DFT-r2SCAN predicts that monoclinic Ag2Cr2SnS6 (space group No. 12) has a phonon entropy at 50 K of 51 J/(mol K), a phonon entropy at 100 K of 118 J/(mol K), a phonon entropy at 200 K of 243 J/(mol K), a phonon entropy at 298 K of 336 J/(mol K), a phonon entropy at 600 K of 517 J/(mol K) and a phonon entropy at 1000 K of 654 J/(mol K).
DFT-r2SCAN gives D022 NbNi3 a phonon entropy at 50 K of 4.8 J/(mol K), a phonon entropy at 100 K of 28.8 J/(mol K), a phonon entropy at 200 K of 78.8 J/(mol K), a phonon entropy at 298 K of 114.4 J/(mol K), a phonon entropy at 600 K of 181.6 J/(mol K) and a phonon entropy at 1000 K of 232.0 J/(mol K).